DFT results

C₆H₉N₃S (No. 2) | HSE06 | calculated smallest direct band-gap energy E_g,dir: 3.76 eV | calculated energy gap including spin-orbit interaction: 3.74 eV
potassium thioantimonite (No. 198) | HSE06 | calculated smallest direct band-gap energy E_g,dir: 3.65 eV
AlZn₂AgO₄ (No. 121) | HSE06 | calculated smallest direct band-gap energy E_g,dir: 2.38 eV | calculated energy gap including spin-orbit interaction: 1.86 eV | mass density: 5.59 g/cm^3 | formation energy with respect to competing phases: 87 meV/atom
NiSb₃P₆O₂₄ (No. 146) | HSE06 | calculated smallest direct band-gap energy E_g,dir: 2.50 eV | calculated energy gap including spin-orbit interaction: 2.47 eV
KSi₂BO₆ (No. 19) | r2SCAN | calculated smallest direct band-gap energy E_g,dir: 6.23 eV
MnLi₃SbO₆ (No. 5) | HSE06 | calculated smallest direct band-gap energy E_g,dir: 4.35 eV | calculated energy gap including spin-orbit interaction: 4.19 eV
Ga₂Co₁₁Ba₆O₂₆ (No. 164) | HSE06 | calculated smallest direct band-gap energy E_g,dir: 2.39 eV
SnMgGe₂O₆ (No. 15) | r2SCAN | calculated smallest direct band-gap energy E_g,dir: 2.52 eV | calculated energy gap including spin-orbit interaction: 2.41 eV
Rb2SiBr6 (Fm-3m) | HSE06 | calculated smallest direct band-gap energy E_g,dir: 2.51 eV | calculated energy gap including spin-orbit interaction: 2.42 eV
FeLiNa₄F₈ (No. 65) | HSE06 | calculated smallest direct band-gap energy E_g,dir: 5.94 eV
thionyl chloride (No. 14) | HSE06 | calculated smallest direct band-gap energy E_g,dir: 4.85 eV | calculated energy gap including spin-orbit interaction: 4.84 eV
LiBiCu2O4 (P4/nmm) | HSE06 | calculated smallest direct band-gap energy E_g,dir: 3.06 eV | calculated energy gap including spin-orbit interaction: 2.88 eV
La4MgSi3O13 (P63) | HSE06 | calculated smallest direct band-gap energy E_g,dir: 6.37 eV | calculated energy gap including spin-orbit interaction: 6.35 eV
Y₂CaGe₄O₁₂ (No. 67) | HSE06 | calculated smallest direct band-gap energy E_g,dir: 5.27 eV | calculated energy gap including spin-orbit interaction: 5.27 eV | mass density: 4.57 g/cm^3 | formation energy with respect to competing phases: 0 meV/atom
RbHCl₂ (No. 166) | HSE06 | calculated smallest direct band-gap energy E_g,dir: 6.55 eV | calculated energy gap including spin-orbit interaction: 6.54 eV
Mg₂AgNaBr₆ (No. 15) | r2SCAN+rVV10 | calculated smallest direct band-gap energy E_g,dir: 3.22 eV
niobium pentaiodide (No. 2) | r2SCAN+rVV10, corrected for spin-orbit coupling | calculated smallest direct band-gap energy E_g,dir: 0.71 eV
fluorite-type strontium fluoride, at the r2SCAN geometry | G₀W₀@HSE06 | calculated smallest direct band-gap energy E_g,dir: 11.78 eV
NiMgYbH₄ (No. 198) | HSE06 | calculated smallest direct band-gap energy E_g,dir: 2.49 eV | calculated energy gap including spin-orbit interaction: 1.86 eV | calculated spin-orbit-corrected direct band-gap energy: 1.91 eV
sodium pentasulfide (No. 62) | HSE06 | calculated smallest direct band-gap energy E_g,dir: 2.80 eV | calculated energy gap including spin-orbit interaction: 2.80 eV
ordered Hg₀.₅Zn₀.₅O (No. 33) | HSE06 | calculated smallest direct band-gap energy E_g,dir: 2.92 eV | calculated energy gap including spin-orbit interaction: 2.65 eV | calculated spin-orbit-corrected direct band-gap energy: 2.94 eV
Na2Be2F7 (C2/m) | HSE06 | calculated smallest direct band-gap energy E_g,dir: 2.93 eV
Mn3ScO6 (Ia-3) | HSE06 | calculated smallest direct band-gap energy E_g,dir: 3.14 eV
Nb₂AuCuS₄ (No. 164) | HSE06 | calculated smallest direct band-gap energy E_g,dir: 1.26 eV | calculated energy gap including spin-orbit interaction: 0.30 eV | calculated spin-orbit-corrected direct band-gap energy: 1.27 eV